DFT results

DFT (PBEsol) run on MoAl (No. 227) finished: unit cell volume = 235.7 Å³, number of atoms in the cell = 16
DFT-LDA run on fluorite calcium fluoride finished: unit cell volume = 151.6 Å³, number of formula units Z = 4
r2SCAN meta-GGA run on UPd5Al2 (No. 139) finished: unit cell volume (16 atoms) = 257.8 Å³
PET-OMat-S (machine-learned potential) run on ZnZrO3 (R3c) finished: unit cell volume (hexagonal axes) = 362.3 Å³, number of atoms in the cell = 30